Simulation summary

Crystal	Symmetry	experiment	Method	Result
BaNb2O3(PO4)2	R-3m	-	r2SCAN	rigidity modulus 52.7 GPa; elastic modulus 131 GPa; Poisson coefficient 0.25; density 3.95 g/cc; bulk modulus B 79.4 GPa; AU 0.80
europium(II) thiocyanate	C2/c	-	r2SCAN	rigidity modulus 17.4 GPa; elastic modulus 43.6 GPa; Poisson coefficient 0.25; density 3.45 g/cc; bulk modulus B 27.0 GPa; AU 0.92
SrSc₂Pt₃	P4/mmm	-	r2SCAN	rigidity modulus 37 GPa; elastic modulus 99 GPa
AlTi₄N₃	P6₃/mmc	shear modulus 127 GPa (polycrystal, under 1 vol% TiN), Young's modulus 310 GPa (polycrystal, under 1 vol% TiN)	r2SCAN	rigidity modulus 163.8 GPa; elastic modulus 391 GPa